Formula & Space group & System & Method & Remark & Result \\
\hline
ScRhIn$_{5}$ intermetallic & P4/mmm, No. 123 & - & AM05 & - & average DOS within approximately ±0.4 eV of the Fermi level 0.360 states/eV per atom \\
YRh4Ge2 & P42/mnm & Ru substituting for Rh, 1 in 16 & GGA-PBEsol & - & average DOS within approximately ±0.4 eV of the Fermi level 0.685 states/eV per atom \\
Y$_{3}$MoS$_{6}$ (yttrium molybdenum sulfide) & R$\bar{3}$, No. 148 & - & SOGGA & not the ground state; doubtful: the cells may be in different spin or electronic states, so their differences needn't come from the stated change & average DOS within approximately ±0.4 eV of the Fermi level 0.347 states/eV per atom \\
Ba$_{5}$Al$_{5}$Sn intermetallic & P$\bar{6}$m2, No. 187 & substitutional Hg on the Al site (Hg$_\text{Al}$) (4-fold site), 1/20 substitution & HSE & - & average DOS within approximately ±0.4 eV of the Fermi level 0.286 states/eV per atom \\
Ti$_{15}$Te$_{10}$Br$_{2}$ & P$\bar{1}$, No. 2 & pair in the far arrangement & r2SCAN+SOC & - & average DOS within approximately ±0.4 eV of the Fermi level 0.754 states/eV per atom \\
PdNi$_{2}$Sn intermetallic & P4/mmm, No. 123 & - & rVV10 & - & average DOS within approximately ±0.4 eV of the Fermi level 0.762 states/eV per atom \\
ZrIr$_{7}$ intermetallic & Fm$\bar{3}$m, No. 225 & - & optB88-vdW & - & average DOS within approximately ±0.4 eV of the Fermi level 0.760 states/eV per atom \\
Co$_{2}$B (cobalt boride) & I4/mcm, No. 140 & substitutional P on the B site (P$_\text{B}$), 1/8 substitution & vdW-DF-cx & - & average DOS within approximately ±0.4 eV of the Fermi level 1.092 states/eV per atom; near-E$_{F}$ spin polarization -46.49 %; total spin magnetic moment of the cell 13.56 μ_B; highest spin moment of any atom 0.943 μ_B \\
MgPd4As2 & P1 & neutral As vacancy (site 2 of 4), 28-atom cell & HSE & - & average DOS within approximately ±0.4 eV of the Fermi level 0.297 states/eV per atom \\
Pb$_{4}$Zn$_{3}$Se$_{7}$ (lead zinc selenide) & R3m, No. 160 & under 4 GPa pressure & r²SCAN & - & average DOS within approximately ±0.4 eV of the Fermi level 0.076 states/eV per atom \\
ReNb$_2$ZrS$_8$ & #156 & -0.8% biaxial strain in the (0001) plane & v2-sregTM & - & average DOS within approximately ±0.4 eV of the Fermi level 0.598 states/eV per atom; near-E$_{F}$ spin polarization 1.89 %; highest spin moment of any atom 0.302 μ_B \\
VHf$_{4}$SSe$_{9}$ & P3m1, No. 156 & - & r2SCAN+D3(BJ)-ATM & - & average DOS within approximately ±0.4 eV of the Fermi level 0.205 states/eV per atom; near-E$_{F}$ spin polarization 66.40 %; highest spin moment of any atom 1.492 μ_B \\
Mg$_{4}$Rh$_{5}$Zn intermetallic & P4/mmm, No. 123 & - & HSE & - & average DOS within approximately ±0.4 eV of the Fermi level 0.365 states/eV per atom \\
Ga$_{2}$Cu$_{4}$AgLiS$_{8}$ & Amm2, No. 38 & biaxially strained by -1% in the (010) plane & r²SCAN & - & average DOS within approximately ±0.4 eV of the Fermi level 0.635 states/eV per atom; strain energy per atom 1.179 meV/atom; mean biaxial stress (tension positive) -1.004 GPa \\
Ta$_{3}$WRu$_{2}$ intermetallic & P4/mmm, No. 123 & neutral vacant Ta site (Va$_\text{Ta}$) (8-fold site), 24-atom simulation cell & HSE & - & average DOS within approximately ±0.4 eV of the Fermi level 0.294 states/eV per atom \\
Zr$_{8}$Rh$_{2}$CuAg intermetallic & Pmma, No. 51 & 2/2 superlattice & r²SCAN & - & average DOS within approximately ±0.4 eV of the Fermi level 0.615 states/eV per atom \\
ScURe$_{4}$ intermetallic & P6$_{3}$mc, No. 186 & - & GGA-PBEsol & - & average DOS within approximately ±0.4 eV of the Fermi level 1.616 states/eV per atom; near-E$_{F}$ spin polarization 21.77 %; highest spin moment of any atom 1.010 μ_B \\
TiWS3Se & P3m1 & - & HSE06+D3(BJ) & - & average DOS within approximately ±0.4 eV of the Fermi level 0.147 states/eV per atom \\
MgRuCoGe (magnesium ruthenium cobalt germanide) & F$\bar{4}$3m, No. 216 & neutral Ge antisite on the Mg site (Ge$_\text{Mg}$), 32-atom simulation cell & GGA-PBEsol & - & average DOS within approximately ±0.4 eV of the Fermi level 0.521 states/eV per atom \\
NbCo$_{2}$Ga intermetallic & Fm$\bar{3}$m, No. 225 & - & SCAN & - & average DOS within approximately ±0.4 eV of the Fermi level 0.294 states/eV per atom; near-E$_{F}$ spin polarization 52.30 %; highest spin moment of any atom 1.193 μ_B \\
Zr$_{7}$TiN$_{8}$ (zirconium titanium nitride) & P4/mmm, No. 123 & - & GGA-PBEsol & - & average DOS within approximately ±0.4 eV of the Fermi level 0.334 states/eV per atom \\
PdAgS4 & P2/c & - & r²SCAN & - & average DOS within approximately ±0.4 eV of the Fermi level 0.510 states/eV per atom \\
Mg3Zr & P63/mmc & neutral Zr vacancy, 24-atom cell & DFT-LDA & - & average DOS within approximately ±0.4 eV of the Fermi level 0.746 states/eV per atom \\
Ag2PdAu9 & C2/m & - & mBEEF & - & average DOS within approximately ±0.4 eV of the Fermi level 0.300 states/eV per atom \\